When V3N2 [R-3c] is calculated with PBEsol+DMFT, the electronic heat capacity coefficient is 10.555 mJ/(mol K²).
When Fe3Ga(s) is calculated with DFT-r2SCAN, the (V_compound − V_elements)/V_elements is -11.4 %, the heat of formation (ΔH_form) is -48.8 kJ/mol, the decomposition energy (compound minus competing phases) is -28.8 kJ/mol, the elastic modulus is 162 GPa, the bulk modulus (K) is 173 GPa and the isotropic shear modulus G is 60 GPa.